First-principles data

vdW-DF-cx predicts that Lu2IrCo (P4/mmm) (at 10 GPa) (remark: doubtful: the k-mesh, or the interpolation on it, may be too coarse) has a density of states within about 0.2 eV of the Fermi level of 0.429 states/eV per atom.

r2SCAN meta-GGA predicts that SmTaO4 (P2/c) has a lattice thermal conductivity along a at 300 K by the Boltzmann equation in r2SCAN of 8.11 W/(m K), a lattice thermal conductivity along b at 300 K by the Boltzmann equation in r2SCAN of 5.79 W/(m K), a lattice thermal conductivity along c at 300 K by the Boltzmann equation in r2SCAN of 8.23 W/(m K), a free path beyond which half of the heat is carried at 300 K by the Boltzmann equation in r2SCAN of 36.2 nm, a mean lattice thermal conductivity with one isotope of each element at 300 K by the Boltzmann equation in r2SCAN of 7.47 W/(m K) and a share of the heat-carrying phonons' scattering that is by four-phonon collisions at 300 K by the Boltzmann equation in r2SCAN of 4.0 %.

r2SCAN+rVV10 with HSE06 band edges predicts that N on O's site in Li2C6H4O8S2·2H2O (P-1) (site 2i at 0.11 0.86 0.65, in equilibrium with the phases into which the crystal would decompose) (remark: further charges may be stable) has a formation energy with Fermi level in mid gap of 1.64 eV.

r2SCAN meta-GGA predicts that ScPd6O8 (Fm-3m) has a plasma energy of 1.5 eV, a root mean square Fermi speed of 0.15 ×10⁶ m/s, a states of both spins at Fermi level of 0.56 per eV per atom, an electron phonon coupling lambda of 0.13, a transport electron phonon coupling of 0.16 and a phonon energy below which half of the transport coupling lies of 14 meV.